Simulation summary

Crystal & Space group & Theory & Unit cell volume [Å³] & Number of formula units Z \\
\hline
MgHfAsP & P2/m & MS-B86bl & 157.6 & 2 \\